Simulation summary

CrCoSbO6 [P42nm, #102]
functional: r2SCAN+U
me*: 8.70 m₀